Crystal, Case, Theory, FWHM of the defect emission band at 300 K [eV], Huang-Rhys factor of the defect
rock salt magnesium monosulfide, Ge_S, "the study of a defect (r²SCAN, along one configuration coordinate)", 0.48, 17.6